DFT results

| compound | space group | system | functional | remark | theoretical VBM–CBM gap [eV] | measured |
|---|---|---|---|---|---|---|
| magnesium tungsten sulfide MgWS4 | P2/c | - | r²SCANh | doubtful | 0.49 | - |
| Ni0.375Mg0.625MoO4 | P2/c | random-alloy phase | HSE06 hybrid DFT | - | 3.57 | - |
| PbCdSnS3 | P3m1 | -1.5% biaxial strain in the (0001) plane | HISS | - | 0.82 | - |
| RbAuF6 | R-3m | on the lattice of CsAuF6 | HSE06 hybrid DFT | - | 4.73 | - |
| molybdenum oxide MoO3 | P6_3/m | - | HSE06 hybrid DFT | - | 4.32 | MoO3 (Pnma): band gap = 2.9 eV (direct) |
| Sr3ScV2O9 | P-3m1 | - | r²SCAN+U | - | 0.00 | - |
| 3C-SiC | F-43m | - | DD-PBE0 | - | 2.33 | band gap = 2.2 eV (β (cubic, diamond-type)) |
| GaAl3N2P2 | P3m1 | +4.5% biaxial strain in the (0001) plane, other dimensions held | r2SCAN meta-GGA | - | 0.00 | - |
| K3AsSe3 | P2_13 | - | HSE06 hybrid DFT | - | 3.00 | - |
| samarium dysprosium erbium nitride SmDyEr2N4 | P2/m | - | HSE06 hybrid DFT | 4f levels left out | 0.80 | - |
| Al-Co-Ni compound AlCo2Ni | P4/mmm | - | HISS | doubtful: it relaxed to a cell whose proportions differ from the given one's by over 8% | 0.00 | - |
| Yb2O2(CN2) | P-3m1 | - | HSE06 hybrid DFT | - | 4.01 | - |